- Ir3 K2 Te6 [R-3, #148]: r2SCAN+rVV10 conventional cell volume (hexagonal axes) 979.4 Å³, number of atoms in the cell 33, volume per atom 29.68 Å³
- zincblende HgS: Stillinger-Weber (force field) volume of the unit cell (8 atoms) 201.0 Å³
- Hf1 N2 O1 Zr1 [I4mm, #107]: r²SCAN cell volume V (Z = 2) 175.4 Å³
- InB2P2Sb [P3m1]: PET-OMAD-S (machine-learned potential) unit-cell volume 107.0 Å³, number of atoms in the cell 6
- Er1 Ga3 Ru1 [Pm-3m, #221]: r²SCAN unit-cell volume (Z = 3) 255.5 Å³, volume per atom 17.03 Å³
- TaMnIrNi [Pmmm]: LDA (remark: doubtful) volume of the conventional unit cell 50.96 Å³, number of formula units Z 1
- Mg2PdF6 [P42/mnm]: r²SCAN unit cell volume 214.6 Å³, number of formula units Z 2
- I1 Mn1 Na1 O6 [P312, #149]: r2SCAN+U unit cell volume (9 atoms) 112.0 Å³
- Mn1 Te1 [R-3m, #166]: r²SCAN cell volume V (hexagonal axes) 148.4 Å³, number of formula units Z 3, volume per atom 24.73 Å³
- Cs1 Ga4 Ge2 Ir1 [P4/mmm, #123]: r2SCAN+rVV10 cell volume V (Z = 1) 181.1 Å³
- Co3Al [P4/mmm]: r²SCAN unit-cell volume (4 atoms) 45.40 Å³, volume per atom 11.35 Å³
- Cu1 Ga1 S1 Se1 [P3m1, #156]: PBE+D3(BJ) cell volume (8 atoms) 169.7 Å³, volume per atom 21.21 Å³